First-principles data

Q: What does r²SCAN give for NaAg(NO2)2 (No. 43)?
A: The highest polar longitudinal optical phonon frequency is 1380 cm^-1.

Task: estimate the r2SCAN+rVV10 and r2SCAN result for BaSrAuP (No. 216).
Answer: frequency of the most intense IR-active phonon 154 cm^-1, maximum IR mode intensity 2545 km/mol, infrared intensity sum 2598 km/mol and highest polar longitudinal optical phonon frequency 221 cm^-1